Calculated properties

crystal & space group & functional & remark & result \\
\hline
Ba$_2$FeInO$_6$ & Fm$\bar{3}$m, cubic & hybrid DFT (HSE06) & not the ground state & cell volume V (Z = 4) 522.1 Å³ \\
AuCuFe2O4 & P-6m2 & DFT (PBEsol) & doubtful: it relaxed to a cell whose proportions differ from the given one's by over 8% & cell volume V (Z = 1) 82.45 Å³ \\
D022 tantalum trialuminide & - & DFT (PBE) & - & cell volume V (8 atoms) 127.8 Å³ \\
rock-salt indium(III) phosphide & - & hybrid DFT (HSE06) & - & cell volume V 164.5 Å³; number of formula units Z 4 \\
VCrFe2 & F-43m & DFT (PBEsol) & - & cell volume V 178.6 Å³; number of formula units Z 4; volume per atom 11.16 Å³ \\
Ni2Rh & Cmcm & DFT (r2SCAN) & - & cell volume V 142.3 Å³; number of atoms in the cell 12 \\
B$_3$As$_3$N$_8$ & Pm, monoclinic & DFT (PBE) & - & cell volume V (Z = 1) 140.5 Å³ \\
NaCrTiO$_4$ & P2/c, monoclinic & DFT (r2SCAN) & - & cell volume V (14 atoms) 166.0 Å³; volume per atom 11.86 Å³ \\
ruthenium diselenide & Pnnm, orthorhombic & PET-MAD-S 1.6 (machine-learned potential) & - & cell volume V (6 atoms) 110.5 Å³ \\
NaLaMnO$_4$ & P4/nmm, tetragonal & PBE+U & - & cell volume V 181.7 Å³; number of formula units Z 2 \\
δ1-molybdenum mononitride & - & DFT (r2SCAN) & - & cell volume V (2 atoms) 20.15 Å³; volume per atom 10.07 Å³ \\
Ti$_6$TaZn$_3$Ga$_{18}$ & P4mm, tetragonal & OFR2 & - & cell volume V (Z = 1) 420.3 Å³ \\
lead hafnium oxide & Ima2, orthorhombic & DFT (r2SCAN) & - & cell volume V (20 atoms) 283.4 Å³ \\
EuAsO$_2$I & P2$_1$/m, monoclinic & DFT (r2SCAN) & - & cell volume V 222.2 Å³; number of formula units Z 2 \\
GaY$_3$N$_4$ & P3m1, trigonal & PET-OMAD-S (machine-learned potential) & doubtful: it relaxed to a cell whose proportions differ from the given one's by over 8% & cell volume V (Z = 1) 126.6 Å³ \\
BiNbO4 & Cmmm & DFT (PBEsol) & - & cell volume V 168.1 Å³; number of atoms in the cell 12 \\